DFT results

| formula | symmetry | case | functional | remark | result |
|---|---|---|---|---|---|
| orthorhombic C4H8AgNO2S | P212121, no. 19 | - | r2SCAN+rVV10 | - | elastic tensor component C44 8.7 GPa; elastic tensor component C55 3.9 GPa; elastic tensor component C66 22.9 GPa |
| rhombohedral Al2 Cd3 O6 | R3m, no. 160 | cell parameters taken from Mg3Al2O6 | r²SCAN | - | mean NN distance 1.887 angstrom; ⟨d_NN⟩ (Cd site, 4-fold coordination) 2.003 angstrom |
| tetragonal Ag4 Ba2 Ge1 Sn3 | P-4m2, no. 115 | - | r²SCAN | - | optical dielectric constant (real part, 633 nm) -5.2; absorptive part ε_2 of the complex permittivity for 633 nm light 7.9 |
| monoclinic C10H14 | P21/c, no. 14 | - | r2SCAN+rVV10 | - | formation energy relative to the convex hull 209 meV atom⁻¹; cohesive energy 4.55 eV atom⁻¹; density 1.08 g/cc |
| MgAl2S4 | Fd-3m | temperature: 300 | Boltzmann equation in r2SCAN | - | avg. lattice thermal conductivity (LTC) at 300 K with the r2SCAN meta-GGA 10.58 W/m·K; r2SCAN BTE phonon thermal conductivity κ_ph in the direction of poorest heat conduction at 300 K 10.58 W/m·K; r2SCAN Boltzmann-transport lattice thermal conductivity anisotropy (highest/lowest direction) at 300 K 1.00; mean relative phonon linewidth at 300 K (BTE, r2SCAN) 1.40 %; fractional contribution of intermode tunnelling to κ_ph at T = 300 K from the phonon Boltzmann equation in r2SCAN 6.01 % |
| tetragonal Li2 S4 Si1 Zn1 | I-4, no. 82 | - | GGA-PBEsol | - | E_f -1.04 eV atom⁻¹ |
| MnRhZn6 | Fm-3m | - | MACE-MPA-0 (machine-learned potential) | - | lowest q = 0 optical phonon frequency ν_opt (minus sign if imaginary) 90.54 cm-1 |
| triclinic C13H8Cl4N2 | P-1, no. 2 | - | r2SCAN+rVV10 shifted to the HSE06 gap | - | index of refraction at 27° to the b-axis for a wavelength of 589 nm 1.68; index of refraction at 46° to the a-axis for a wavelength of 589 nm 1.87; principal refractive index at 589 nm (axis inclined 46° to c) 2.15 |
| tetragonal Mo1 Rh2 Ta1 | P4/mmm, no. 123 | under 7.5 GPa pressure | r²SCAN | - | V/N 14.7 A^3/atom |
| monoclinic P2 Se6 Sn2 | P21/c, no. 14 | n-type carriers | HSE06 with spin–orbit coupling | - | maximum power factor divided by relaxation time at 300 K 9.1 ×10¹⁰ W/(m K² s); maximum power factor divided by relaxation time at 600 K 19 ×10¹⁰ W/(m K² s); maximum power factor divided by relaxation time at 900 K 29 ×10¹⁰ W/(m K² s) |
| SrGeIrO6 | P-31c | - | r²SCAN | - | Pugh ratio (K/G) 2.23; speed of sound (longitudinal) 5.39 km s⁻¹; shear sound velocity 2.85 km s⁻¹; mean acoustic wave velocity 3.19 km s⁻¹; T_D 399 K; minimum lattice thermal conductivity 1.1 W/m·K |
| orthorhombic Rh1 Ru6 V5 | Immm, no. 71 | - | r²SCAN | - | bulk modulus K 273 GPa |
| tetragonal Cu4 In3 Ni1 Te8 (102) | P-4, no. 81 | slab: large | r²SCAN | - | DFT-r2SCAN adsorption energy of atomic hydrogen 0.26 eV |
| tetragonal Cu4 Fe1 S4 | I-42m, no. 121 | under 4.5 GPa pressure | GGA-PBEsol | - | N(E) within ~0.2 eV of E_F 0.348 states/eV per atom; spin polarization P close to the Fermi level 75.01 %; largest single-site spin moment (m_max) 2.833 μ_B |
| cubic Ag1 Pd1 Sn1 Zr1 | F-43m, no. 216 | - | PET-MAD-S 1.6 (machine-learned potential) | - | lowest q = 0 optical phonon frequency ν_opt (minus sign if imaginary) 90.11 cm-1 |
| orthorhombic Ge1 Ni1 Ta1 (210) | Pnma, no. 62 | Ge-terminated, with Ta beneath | r²SCAN | - | tensile surface stress τ averaged over in-plane directions 3.5 N/m |
| monoclinic Mg3 Si2 | C2/c, no. 15 | - | r²SCAN | - | ρλ product along the least favorable axis 41.2 ×10⁻¹⁶ Ω m² |
| Tm3Ni7B2 | P63/mmc | - | r²SCAN | - | 400–700 nm absorption cross section per volume of a sphere in water in the small-particle limit 16 μm²/μm³; 700–1350 nm absorption cross section per volume of a sphere in water in the small-particle limit 4.2 μm²/μm³ |
| α-Li3BN2 | - | - | r²SCAN | has imaginary modes | wavenumber of the most imaginary phonon mode -93 cm-1; highest lattice vibrational frequency 1797 cm-1; highest LO phonon frequency at Γ 1797 cm-1 |
| orthorhombic Mo7 Ta1 | Immm, no. 71 | - | HSE | - | E_f -0.07 eV atom⁻¹ |
| rhombohedral Cu1 Na3 Se2 | R-3c, no. 167 | - | r2SCAN+rVV10 | - | main component V_zz of the EFG tensor at Na 0.67 ×10²¹ V/m²; electric field gradient asymmetry η at the sodium nucleus 0.00; magnitude of e²qQ/h at the Na site 1.69 MHz; Na NQR frequency ν_NQR (highest line) 0.844 MHz; main component V_zz of the EFG tensor at Cu -9.93 ×10²¹ V/m²; electric field gradient asymmetry η at the copper nucleus 0.00 |
| triclinic C6H17NO2P2 | P-1, no. 2 | - | r2SCAN+rVV10 | - | elastic tensor component C44 7.0 GPa; elastic tensor component C55 9.3 GPa; elastic tensor component C66 8.9 GPa; elastic tensor component C14 0.1 GPa; elastic tensor component C15 0.8 GPa; elastic tensor component C16 -1.7 GPa |
| Na3B6O10Br | Pnma | - | r²SCAN | - | theoretical electronic band gap 5.43 eV |
| orthorhombic Cu1 S2 Tm1 | Pnma, no. 62 | - | r²SCAN | - | m_e* 0.76 m_0 |